DFT results

When RbBaMoF6 [P-31c] is calculated with r²SCAN+U, the density-of-states mass of conduction electrons is 0.36 mₑ, the effective density of states in the conduction band at 300 K is 5.4e+18 cm⁻³, the gap to the next-higher conduction band in the same spin channel is 0.56 eV, the spin splitting between the conduction band edges is 0.09 eV, the hole effective mass is 40 mₑ and the density-of-states mass m_d* for holes is 15 mₑ.
We ran DFT (r2SCAN) on Hf2Rh2BiSb [Pm] and found that its density-of-states mass of conduction electrons is 3.8 mₑ, its effective density of states in the conduction band at 300 K is 1.9e+20 cm⁻³, its energy separation between the two lowest conduction bands is 0.00 eV, its hole effective mass is 0.48 mₑ, its density-of-states mass m_d* for holes is 1.4 mₑ and its N_V (300 K) is 4e+19 cm⁻³.